spinel Y$_{2}$MgS$_{4}$ (space group Fd-3m), Mg monovacancy, at the chemical potential limit most favorable to the defect; r²SCAN with HSE06 band edges; formation energy with Fermi level in mid gap: 1.60 eV
Ca2Ge3O8 (space group C2/m), F on O's site, site 4i at 0.39 0 0.54, in the growth that favours it most; r²SCAN with HSE06 band edges; formation energy with Fermi level in mid gap: 0.25 eV
Ag$_{3}$BiCd$_{2}$O$_{6}$ (space group C2/m), Cd monovacancy, equilibrated with the crystal's decomposition phases; r²SCAN with HSE06 band edges; formation energy with Fermi level in mid gap: 4.51 eV
NaCdAs (space group Pnma), Na-on-Cd antisite, at the chemical potential limit most favorable to the defect; r²SCAN with HSE06 band edges; formation energy with Fermi level in mid gap: 0.12 eV
delafossite copper scandium oxide (space group R-3m), N incorporated on the O sublattice, at the chemical potential limit most favorable to the defect; r²SCAN with HSE06 band edges (remark: further charges may be stable); formation energy with Fermi level in mid gap: 3.19 eV
LiCuCO3 (space group P21/c), interstitial Cu, in the growth that favours it most; r²SCAN with HSE06 band edges (remark: further charges may be stable); formation energy with Fermi level in mid gap: 3.26 eV
MgCdZn$_{2}$Te$_{4}$ (space group I-42m), Li incorporated on the Mg sublattice, at the chemical potential limit most favorable to the defect; r²SCAN+rVV10 with HSE06 band edges; formation energy with Fermi level in mid gap: 0.01 eV
Sr$_{5}$Mo$_{2}$N$_{7}$ (space group P-1), H interstitial defect, at the chemical potential limit most favorable to the defect; r²SCAN with HSE06 band edges; formation energy with Fermi level in mid gap: 0.97 eV
Ca$_{3}$B$_{2}$N$_{4}$ (space group Pnnm), Ca self-interstitial, at the chemical potential limit most favorable to the defect; r²SCAN with HSE06 band edges (remark: further charges may be stable); formation energy with Fermi level in mid gap: -2.62 eV
CuAlSnSe$_{4}$ (space group I-4), Cu monovacancy, at the chemical potential limit most favorable to the defect; r²SCAN+rVV10 with HSE06 band edges; formation energy with Fermi level in mid gap: 0.24 eV
Al$_{8}$SbAs$_{7}$ (space group F-43m), Cr incorporated on the Al sublattice, site 16e, (x, y, z) = (0.13, 0.13, 0.13), μ limit with the lowest defect E$_{form}$; r²SCAN with HSE06 band edges; formation energy with Fermi level in mid gap: 1.44 eV
YWN$_{3}$ (space group P2$_{1}$/m), N monovacancy, defect on 2e at 0.56, 0.25, 0.66, at the chemical potentials of the phases the host would decompose to; r²SCAN with HSE06 band edges (remark: further charges may be stable); formation energy with Fermi level in mid gap: 0.60 eV
C$_{11}$H$_{10}$Cu$_{2}$I$_{2}$N$_{2}$S (space group P-1), N monovacancy, 2i site at (0.13, 0.42, 0.38), in equilibrium with the host's decomposition products; r²SCAN+rVV10 with HSE06 band edges (remark: further charges may be stable); formation energy with Fermi level in mid gap: 1.40 eV
ZnBe$_{2}$Se$_{3}$ (space group Cc), Li incorporated on the Zn sublattice, at the chemical potential limit most favorable to the defect; r²SCAN with HSE06 band edges; formation energy with Fermi level in mid gap: -0.35 eV
Bi$_{3}$O$_{2}$S$_{3}$ (space group I4/mmm), Cl incorporated on the O sublattice, at the chemical potential limit most favorable to the defect; r²SCAN+rVV10 with HSE06 band edges (remark: further charges may be stable); formation energy with Fermi level in mid gap: 1.83 eV